CoAlF6 (space group R-3, rhombohedral) by PET-OMat-S (machine-learned potential) → lowest zone-centre optic mode frequency (negative when imaginary) 108.5 cm⁻¹
LaCo2Ga (space group R-3m) by MACE-MPA-0 (machine-learned potential) (remark: doubtful: it relaxed to a cell whose proportions differ from the given one's by over 8%) → lowest zone-centre optic mode frequency (negative when imaginary) 64.11 cm⁻¹
SrB2PtO6 (space group R-3), at 6 GPa by r2SCAN meta-GGA → lowest zone-centre optic mode frequency (negative when imaginary) 127.8 cm⁻¹, mean clamped-ion dielectric constant 4.095, long-wavelength index of refraction (isotropic average) 2.023, signed birefringence (nε − nω) -0.342
W2TiMoTe8 (space group P3m1) by r2SCAN+rVV10 → lowest zone-centre optic mode frequency (negative when imaginary) 14.85 cm⁻¹
MgZn5Se4Te2 (space group P3m1, trigonal) by DFT (PBEsol) → lowest zone-centre optic mode frequency (negative when imaginary) 24.63 cm⁻¹
Cu2HgSiSTe2Se (space group Cm, monoclinic), sheared by +1.2% between the [001] and [010] axes by PET-OMat-S (machine-learned potential) → lowest zone-centre optic mode frequency (negative when imaginary) 20.64 cm⁻¹
Ir2CoNi (space group I-4m2, tetragonal) by r2SCAN meta-GGA (remark: doubtful: a missing or small moment may come from starting with too little spin, or none) → lowest zone-centre optic mode frequency (negative when imaginary) 152.6 cm⁻¹
Ca4Ti3O10 (space group I4/mmm, tetragonal) by MACE-MPA-0 (machine-learned potential) → lowest zone-centre optic mode frequency (negative when imaginary) -106.2 cm⁻¹
SrCaZnAs2 (space group Cmc2_1, orthorhombic), biaxially strained by -0.8% in the (100) plane by DFT (PBEsol) → lowest zone-centre optic mode frequency (negative when imaginary) 77.39 cm⁻¹
YSc2GaN4 (space group Pm, monoclinic) by HSE06 hybrid DFT → lowest zone-centre optic mode frequency (negative when imaginary) 94.19 cm⁻¹
Mg2LaY2 (space group Cmcm, orthorhombic) by DFT (PBEsol) → lowest zone-centre optic mode frequency (negative when imaginary) 19.58 cm⁻¹
Cd4SSeTe2 (space group Cm, monoclinic) by Stillinger-Weber (force field) → lowest zone-centre optic mode frequency (negative when imaginary) 63.29 cm⁻¹
GaAlNP (space group P2221) by DFT (PBEsol) → lowest zone-centre optic mode frequency (negative when imaginary) 117.8 cm⁻¹
BaSrCdF6 (space group Imm2) by DFT (PBEsol) → lowest zone-centre optic mode frequency (negative when imaginary) 72.32 cm⁻¹, mean clamped-ion dielectric constant 2.531, long-wavelength index of refraction (isotropic average) 1.591
V5Pt (space group Cmmm, orthorhombic) by PET-MAD-S 1.6 (machine-learned potential) → lowest zone-centre optic mode frequency (negative when imaginary) 120.8 cm⁻¹
CrSnO4 (space group P2_13, cubic), constrained to the WSnO4 lattice by r2SCAN meta-GGA → lowest zone-centre optic mode frequency (negative when imaginary) 41.81 cm⁻¹
ZrTa2NbSi2 (space group Cm, monoclinic) by MACE-MPA-0 (machine-learned potential) → lowest zone-centre optic mode frequency (negative when imaginary) 82.17 cm⁻¹
Li2Ga2SeTe3 (space group C2, monoclinic) by DFT (PBEsol) → lowest zone-centre optic mode frequency (negative when imaginary) 47.81 cm⁻¹, mean clamped-ion dielectric constant 7.326, long-wavelength index of refraction (isotropic average) 2.707
ScZn2SbO6 (space group R3, rhombohedral) by r2SCAN+D3(BJ)-ATM → lowest zone-centre optic mode frequency (negative when imaginary) 104.6 cm⁻¹, mean clamped-ion dielectric constant 4.214, long-wavelength index of refraction (isotropic average) 2.053, signed birefringence (nε − nω) -0.033
Mg2Cd3Se5 (space group R-3m, rhombohedral), sheared by +1.8% between the [1-100] and [11-20] axes by r2SCAN meta-GGA → lowest zone-centre optic mode frequency (negative when imaginary) 39.77 cm⁻¹
Na2HfBr2I4 (space group C2/m) by r2SCAN meta-GGA → lowest zone-centre optic mode frequency (negative when imaginary) 14.22 cm⁻¹
SnP3 (space group Pmm2), on the lattice of SnAs3 by DFT-LDA → lowest zone-centre optic mode frequency (negative when imaginary) -264.8 cm⁻¹
YZnIn5 (space group P4/mmm) by HSE06 hybrid DFT → lowest zone-centre optic mode frequency (negative when imaginary) 54.79 cm⁻¹
CuNi4In (space group P-6m2) by SevenNet-l3i5 (machine-learned potential) → lowest zone-centre optic mode frequency (negative when imaginary) -99.53 cm⁻¹